First-principles data

Cu1 I1 K2 (Cmcm, No. 63); LDA; volume of the unit cell: 566.3 Å³; number of formula units Z: 4; volume per atom: 35.40 Å³
D022 niobium trialuminide; LAK; unit-cell volume (Z = 2): 128.0 Å³
Bi7 O48 Pb1 Pt1 Sc7 Sr16 (P-1, No. 2); r²SCANh; unit cell volume: 1092 Å³; number of formula units Z: 1
Gd1 Li1 S2 (R-3m, No. 166); r2SCAN; unit-cell volume (hexagonal axes): 251.2 Å³; number of formula units Z: 3; volume per atom: 20.93 Å³
Cd1 In2 O4 Sn1 (P4mm, No. 99); rVV10; unit cell volume: 145.0 Å³; number of formula units Z: 1
Al4 Ni1 Pd1 Ru4 (Amm2, No. 38); BEEF-vdW; unit-cell volume: 274.0 Å³; number of formula units Z: 2
Ta2B2As (R-3m); vdW-DF3-opt2; volume of the conventional unit cell (hexagonal axes): 185.4 Å³; number of atoms in the cell: 15
SrNiAuCd (R3m); HSE06; volume of the conventional unit cell (hexagonal axes): 285.5 Å³; number of atoms in the cell: 12
AuGaSeTe (P3m1); PBE+D3(BJ); conventional cell volume: 431.6 Å³; number of atoms in the cell: 16; volume per atom: 26.98 Å³
N2 Na2 Ti1 (C2/c, No. 15); r2SCAN; unit-cell volume: 292.8 Å³; number of atoms in the cell: 20
silver chloride (P6_3mc, No. 186); LDA; unit cell volume: 96.24 Å³; number of atoms in the cell: 4
WNi8 (I4/mmm); LDA; volume of the unit cell: 190.2 Å³; number of formula units Z: 2; volume per atom: 10.57 Å³
Fe2 Ni2 Pt3 (C2/m, No. 12); r2SCAN; unit cell volume (Z = 2): 184.9 Å³
C4 Ti3 W1 (R-3m, No. 166); PBEsol; cell volume (hexagonal axes, Z = 3): 239.4 Å³
Ga1 Hf1 Pt2 (P6_3/mmc, No. 194); BLYP; unit cell volume: 146.5 Å³; number of atoms in the cell: 8
Hg4Se3S (P-43m); PBEsol; unit-cell volume: 224.7 Å³; number of formula units Z: 1; volume per atom: 28.09 Å³
Ca7Re8O32 (P-4); r2SCAN; unit cell volume (47 atoms): 634.0 Å³
Ag3 Cd2 Cu1 Ge2 S2 Te6 (P1, No. 1); r2SCAN; conventional cell volume: 458.9 Å³; number of formula units Z: 1
Ta4Ni3CuSi4 (Pm); r2SCAN; unit-cell volume (Z = 1): 160.4 Å³; volume per atom: 13.37 Å³
C16H24CaN6O10S4 (P-1); r²SCAN+rVV10; volume of the unit cell (Z = 1): 617.3 Å³; volume per atom: 10.12 Å³
Al1 Co3 Si1 Y1 (P-6m2, No. 187); MACE-MPA-0 (machine-learned potential); conventional cell volume: 84.82 Å³; number of formula units Z: 1
Hf1 Pt1 Te6 V1 (P3m1, No. 156); PBE+D3(BJ); unit cell volume: 233.1 Å³; number of atoms in the cell: 9; volume per atom: 25.90 Å³
Al2 As1 In2 Sb3 (R3m, No. 160); MACE-MPA-0 (machine-learned potential); volume of the unit cell (hexagonal axes): 749.0 Å³; number of formula units Z: 3; volume per atom: 31.21 Å³
NiAsSe3 (C2/m); rev-vdW-DF2; cell volume V (20 atoms): 419.8 Å³; volume per atom: 20.99 Å³
Ca3 Ga2 Si2 (Immm, No. 71); r2SCAN; volume of the unit cell: 329.4 Å³; number of atoms in the cell: 14
F5 O2 Pd1 (P1, No. 1); rev-vdW-DF2; unit cell volume (8 atoms): 100.9 Å³
barium pyrovanadate (P-1, No. 2); r2SCAN; cell volume (Z = 4): 721.2 Å³; volume per atom: 16.39 Å³
MoFe2B4 (Immm); PBE; unit cell volume: 116.5 Å³; number of formula units Z: 2
Cd2 Hg1 S2 Te1 (P3m1, No. 156); r2SCAN; unit cell volume: 171.8 Å³; number of atoms in the cell: 6
orthorhombic Sb2Se3 (Pnma); PET-OMat-S+D3(BJ) (machine-learned potential); volume of the conventional unit cell (Z = 4): 527.9 Å³
wurtzite indium nitride (P6_3mc, No. 186); r2SCAN; unit-cell volume: 62.22 Å³; number of formula units Z: 2
Al1 Ru2 Sc3 (P4/mmm, No. 123); PBEsol; unit cell volume (6 atoms): 101.8 Å³